[r²SCAN+rVV10] GaS3Si (space group P-31m, no. 162): principal EFG component Vzz at the Ga site = -0.72 ×10²¹ V/m², EFG asymmetry parameter η at the Ga site = 0.00, Ga quadrupolar coupling magnitude = 2.96 MHz, highest NQR transition frequency for Ga = 1.48 MHz, principal EFG component Vzz at the Si site = -3.82 ×10²¹ V/m², EFG asymmetry parameter η at the Si site = 0.00
[r²SCAN+DMFT at 600 K with a fixed double counting, paramagnetic] Co9NbTa2 (space group P-3m1, no. 164), double counting: fixed, bands: r2scan, kelvin: 600: paramagnetic DMFT band gap = 0.0 eV, DMFT mass renormalization = 1.41, largest screened local moment along one axis from paramagnetic DMFT = 0.16 Bohr magnetons, largest instantaneous local magnetic moment along one axis from DMFT = 1.71 Bohr magnetons